compound & symmetry & theory & volume of the conventional unit cell (Z = 2) [Å³] & volume per atom [Å³] \\
\hline
O$_4$SrTaZn & I4mm, No. 107 & revPBE & 205.6 & 14.68 \\